Calculated properties

We ran PET-OMat-S+D3(BJ) (machine-learned potential) on Ga7As3PSb3 [P1] and found that its volume of the conventional unit cell (Z = 1) is 347.8 Å³ and its volume per atom is 24.84 Å³.
When Cu2ZnBr4 [I-42m] is calculated with DFT (r2SCAN), the volume of the unit cell (14 atoms) is 355.4 Å³.
We ran PBE+U on Mn2OF5 [Pc] and found that its conventional cell volume is 203.0 Å³, its number of atoms in the cell is 16 and its volume per atom is 12.69 Å³.
We ran SCAN on B2 FeCo [Pm-3m] and found that its unit cell volume (2 atoms) is 22.44 Å³ and its volume per atom is 11.22 Å³.
We ran DFT (r2SCAN) on Sr2BC2N(CN2) [R3m] and found that its cell volume (hexagonal axes, Z = 3) is 490.0 Å³ and its volume per atom is 18.15 Å³.
We ran DFT (PBEsol) on CaRu2Ni3 [P6/mmm] and found that its unit cell volume is 85.55 Å³ and its number of formula units Z is 1.
We ran DFT (r2SCAN) on Na2Pd2O3 [P21/m] and found that its conventional cell volume (14 atoms) is 182.6 Å³ and its volume per atom is 13.04 Å³.
When RbCs2K2F5 [C2/m] is calculated with PET-MAD-S 1.6 (machine-learned potential), the conventional cell volume is 453.8 Å³, the number of formula units Z is 2 and the volume per atom is 22.69 Å³.
When Nb2Mo5W [Immm] is calculated with OFR2, the unit cell volume is 255.5 Å³ and the number of atoms in the cell is 16.
When Zr4HfO10 [Immm] is calculated with r2SCAN+D3(BJ)-ATM, the unit cell volume is 326.7 Å³, the number of formula units Z is 2 and the volume per atom is 10.89 Å³.
We ran PET-MAD-S 1.6 (machine-learned potential) on Cs4Hg2TeS3 [Pm] and found that its volume of the conventional unit cell (10 atoms) is 401.8 Å³.
When Cs2PbSe2O8 [R-3m] is calculated with DFT (PBEsol), the conventional cell volume (hexagonal axes) is 689.9 Å³ and the number of formula units Z is 3.